Calculated properties

According to r²SCAN+D3(BJ), Bi3SbSeTe5 [R3m] (+1% biaxial strain in the (0001) plane) has an average volume per atom of 33.6 Å^3/atom. At the HSE level, an O substitutional on F neighboring an O substitutional on F in fluorite CaF<sub>2</sub> shows a net spin magnetic moment m<sub>s</sub> at defect charge +2 of 2 μB, a net spin magnetic moment m<sub>s</sub> at defect charge +1 of 1 μB, a net spin magnetic moment m<sub>s</sub> at defect charge 0 of 0 μB and a net spin magnetic moment m<sub>s</sub> at defect charge -2 of 0 μB. According to r²SCAN, an indium–oxygen divacancy in InGaZnO<sub>4</sub> [No. 10] (alloy with ordered site occupancy) has a binding energy of the complex (> 0 is attractive) for (V<sub>In</sub>-V<sub>O</sub>)<sup>0</sup> formed from V<sub>In</sub><sup>2-</sup> + V<sub>O</sub><sup>2+</sup> of 2.24 eV and a binding energy of the complex (> 0 is attractive) for (V<sub>In</sub>-V<sub>O</sub>)<sup>-</sup> formed from V<sub>In</sub><sup>3-</sup> + V<sub>O</sub><sup>2+</sup> of 2.64 eV. At the GGA-PBEsol level, Ca2IrO3 [Immm] shows a lowest zone-center optical phonon frequency (negative if imaginary) of 134.7 cm-1. According to SOGGA, a 2D form of PbZnSeTe [No. 156] (3L) has a conduction-band effective mass of 0.19 mₑ. According to r²SCAN+rVV10 with HSE06 band edges, a vacancy on the N sublattice in ZnC<sub>6</sub>H<sub>2</sub>O<sub>4</sub>N<sub>2</sub>·2H<sub>2</sub>O [No. 2] (remark: further charges may be stable) has a ZPL for capture of a valence-band hole (initial charge state -1) of 2.33 eV, a Franck–Condon relaxation energy on hole trapping by the -1 charge state of 0.66 eV, a mean phonon energy ħω for hole capture at q = -1 of 129 meV, a classical barrier ΔE<sub>b</sub> for non-radiative hole capture in the -1 charge state of 1.07 eV, a luminescence band maximum for radiative capture of a hole by the defect with charge -1 of 1.68 eV and an emission FWHM at 300 K for hole capture in charge state -1 of 0.69 eV. As measured, unstrained WC (P-6m2) has a band gap of 0 eV (a metal, no gap). According to r²SCAN, alpha-WC (shear strain of +6.75% between the [0001] and [11-20] directions) has a theoretical band gap of 0.00 eV. According to r²SCAN, YRhSn<sub>3</sub> [No. 107] has an unscreened Drude plasma energy of 3.45 eV, an energy of the lowest plasmon mode of 13.73 eV, a solar energy absorption of an opaque layer of 40 %, a daylight transmission at 10 nm thickness of 18 %, a spectral extent of optical hyperbolicity of 0.00 eV and an avg. Im ε<sub>inter</sub> for λ from 800 to 2500 nm of 39.